Computed values

Formula  Space group  System  Theory  Remark  Highest zone-center phonon frequency [cm-1]
tetragonal PbSe2Sn  P4/mmm, no. 123  (001) in-plane biaxial strain of +1.6%, no out-of-plane cell relaxation  DFT-LDA  without LO-TO splitting  104
cubic Cu7LaO12  Im-3, no. 204  -  r2SCAN meta-GGA  without LO-TO splitting  609
triclinic CaO8Ti4  P-1, no. 2  -  r2SCAN+U  without LO-TO splitting  676
tetragonal GeO4V  I-4, no. 82  under uniaxial strain of -3% in the [001] direction, other dimensions fixed  r2SCAN meta-GGA  without LO-TO splitting  903
monoclinic Lu2O7Ti2  C2/m, no. 12  -  r2SCAN meta-GGA  without LO-TO splitting  857
orthorhombic PtTa  Cmcm, no. 63  (010) in-plane biaxial strain of +3%, no out-of-plane cell relaxation  EAM (force field)  without LO-TO splitting  128
trigonal N2Sc3  P-3m1, no. 164  under biaxial strain of +1.5% in the (0001) plane  r2SCAN meta-GGA  without LO-TO splitting  525
trigonal Cu2MgSi2Y  P-3m1, no. 164  -  PET-OMat-S (machine-learned potential)  without LO-TO splitting  320
tetragonal CoMn8  I4/mmm, no. 139  fixed CoNi8 cell  DFT (PBEsol)  without LO-TO splitting  271
trigonal CoCrSe2  P-31m, no. 162  -  r2SCAN meta-GGA  doubtful; without LO-TO splitting  235
tetragonal K2Na2OSe  P4mm, no. 99  under biaxial strain of +0.8% in the (100) plane  DFT (PBEsol)  without LO-TO splitting  249
tetragonal Al2La4O  I4/mmm, no. 139  -  MACE-MPA-0 (machine-learned potential)  without LO-TO splitting  290
CoPt8  I4/mmm  -  PET-OMat-S (machine-learned potential)  without LO-TO splitting  171
orthorhombic CaCuIrLa  Amm2, no. 38  -  r2SCAN meta-GGA  without LO-TO splitting  184
NbTiSi  I4/mmm  -  PET-OMat-S (machine-learned potential)  without LO-TO splitting  382
Gd2ZrO5  Cmcm  -  r2SCAN meta-GGA  without LO-TO splitting  689